| crystal | symmetry | method | result |
|---|---|---|---|
| CaBGeN | P4/nmm | DFT-PBEsol | unit-cell volume (Z = 2) 110.5 Å³; volume per atom 13.82 Å³ |
| intermetallic Ir2NiAu2 | R-3m | PET-OMat-S (machine-learned potential) | unit-cell volume (hexagonal axes) 227.4 Å³; number of formula units Z 3 |
| RbKI2O6 | Pm | BLYP | unit-cell volume 208.3 Å³; number of formula units Z 1; volume per atom 20.83 Å³ |
| SnGeSi2O8 | P3 | PET-OMAD-S (machine-learned potential) | unit-cell volume 214.6 Å³; number of formula units Z 1 |